Calculated properties

## Au5Sb4 [#87]
r2SCAN+rVV10 results
average partial charge on gold by Bader partitioning: -0.46 e
average partial charge on antimony by Bader partitioning: 0.58 e

## HfPt2SSe5 [Cm]
OFR2 results
electron effective mass: 0.42 m₀

## Ni3ZnAlGe5(1 2 1) surface [#71], spin-unpolarized
GGA-PBEsol results
surface energy γ: 1.04 J m-2

## ordered TiGe0.25Si1.75 [#24]
PBEsol+DMFT at 600 K with a fixed double counting results
magnetic-ion character at the poorer band edge in DMFT, set to 0 if gapless or if a wide band determines the gap: 0.00 %

## Rb2Sc2Sb2S [I4/mmm]
r2SCAN+rVV10 results
Vzz at the S nucleus: -0.87 ×10²¹ V/m²
S-site field-gradient asymmetry parameter: 0.00
magnitude of the S quadrupole coupling constant: 1.45 MHz
maximum sulfur nuclear quadrupole resonance (NQR) frequency: 0.726 MHz

## La2Cu5Zn [Cmcm]
r²SCAN results
density of electronic states at εF: 0.55 per eV per atom

## OsAl2(001) grown on cubic ZnS(110)
r2SCAN+rVV10 results
separation work: 1.22 J m-2
shortest nearest-neighbour distance across the interface: 2.29 angstrom
interfacial dipole shift: -1.46 eV

## ordered Ba0.5Ca0.5S [#166], (0001)-plane biaxial strain: +1.6%
HSE results
lowest q = 0 optical phonon frequency ν_opt (minus sign if imaginary): 103.3 cm⁻¹

## NaYbP2S6 [#2]
r2SCAN+rVV10 results
modulus of the Yb atomic spin moment with SO coupling: 0.15 μ_B
net μ_spin (SOC): 0.11 μB per formula unit

## YAlSe3 [#6]
r2SCAN+rVV10 results
average partial charge on yttrium by Bader partitioning: 1.95 e
average partial charge on aluminum by Bader partitioning: 2.22 e
average partial charge on selenium by Bader partitioning: -1.39 e

## Ba6Bi2NF [#225]
r2SCAN+rVV10 results
CIE L*: 59
CIELAB a*: -4
b*: -12
colour coordinate C* (CIELAB): 13

## Mg4IrPd [#97]
revTPSS results
density: 5.90 g cm⁻³
N(EF): 0.37 per eV per atom

## Zr5O2 [#15]
r²SCAN results
average partial charge on zirconium by Bader partitioning: 0.60 e
average partial charge on oxygen by Bader partitioning: -1.49 e

## KAgHfTe2Se [#11], Te monovacancy (V_Te), site 2e, (x, y, z) = (0.78, 0.25, 0.06), μ limit with the lowest defect E_form
r2SCAN+rVV10 with HSE06 band edges results
remark: further charges may be stable
ΔHf (EF = E_VBM + Eg/2): 1.30 eV

## La2NiCuSi4 [#38], Si vacancy migration, path: the easiest
r2SCAN on a learned potential's paths results
Em: 1.47 eV

## hexagonal Gd2O3, (10-10)-plane biaxial strain: -3.6%
r²SCAN results
lowest q = 0 optical phonon frequency ν_opt (minus sign if imaginary): 110.1 cm⁻¹